Calculations on NbRu3Si2V (R3m) with SevenNet-0 (machine-learned potential) yield a cell volume (hexagonal axes) of 315.3 Å³ and a number of atoms in the cell of 21.
Calculations on Au2Hf (I4/mmm) with BEEF-vdW yield a cell volume of 114.2 Å³ and a number of atoms in the cell of 6.
Calculations on Mg2Gd3In (Cmmm) with MACE-MPA-0 (machine-learned potential) yield a cell volume (Z = 2) of 332.3 Å³ and a volume per atom of 27.69 Å³.
Calculations on Pb2MgSn2Te5 (P4mm) with DFT (r2SCAN) yield a cell volume of 316.1 Å³ and a number of atoms in the cell of 10.